## IrNiMg2O6 (space group P21/c, #14)
r2SCAN+U results
compression modulus: 162 GPa

## In5Gd3 (space group Cmcm, #63)
r2SCAN results
compression modulus: 61 GPa